[r2SCAN+U] KFe2F6 (space group P4/mmm, No. 123): density = 3.45 g/cm³, energy above competing phases = 31 meV/atom, states at Fermi level = 0.31 per eV per atom
[r2SCAN] Li4Mn3GeP2 (space group P4mm, No. 99): density = 3.48 g/cm³, energy above competing phases = 7 meV/atom, cohesive energy = 3.26 eV/atom
[PBE] MnCoSn (space group P63/mmc): density = 8.69 g/cm³, energy above competing phases = 118 meV/atom, cohesive energy = 3.97 eV/atom, states at Fermi level = 0.93 per eV per atom; vs lab value: density = 9.17 g/cm³ (Ni2In type, 295 K, X-ray density, X-ray powder diffraction)
[r2SCAN+D4] C5H9O3NS (space group P1): density = 1.57 g/cm³, energy above competing phases = 137 meV/atom
[r2SCAN+rVV10] Sr2Pd2GeP (space group P-6m2, No. 187): density = 5.93 g/cm³, energy above competing phases = 42 meV/atom, cohesive energy = 4.31 eV/atom, states at Fermi level = 0.64 per eV per atom
[r2SCAN+rVV10] Sr8Sb4H2O (space group I4/mmm, No. 139): density = 4.68 g/cm³, energy above competing phases = 4 meV/atom, cohesive energy = 3.72 eV/atom
[r2SCAN] SrPbF6 (space group R-3, No. 148): density = 6.27 g/cm³, energy above competing phases = 22 meV/atom, cohesive energy = 4.15 eV/atom
[r2SCAN] NbAs (space group Fm-3m, No. 225), spin-paired calculation: density = 7.67 g/cm³, states at Fermi level = 0.90 per eV per atom; vs lab value: NbAs (tetragonal, I41md): density = 7.93 g/cm³
[r2SCAN] LiAl(SO4)2 (space group C2/m, No. 12): density = 2.90 g/cm³, energy above competing phases = 18 meV/atom, cohesive energy = 4.82 eV/atom
[r2SCAN] BaPt2As2 (space group P21/m, No. 11), spin-paired calculation: density = 10.47 g/cm³, cohesive energy = 4.68 eV/atom, states at Fermi level = 0.43 per eV per atom
[r2SCAN] Ni3In (space group Pm-3m, No. 221): density = 9.55 g/cm³, energy above competing phases = 71 meV/atom, cohesive energy = 4.13 eV/atom, states at Fermi level = 0.67 per eV per atom
[r2SCAN] SrAu3In3 (space group Pmmn): density = 10.33 g/cm³, energy above competing phases = -30 meV/atom, cohesive energy = 3.31 eV/atom, states at Fermi level = 0.34 per eV per atom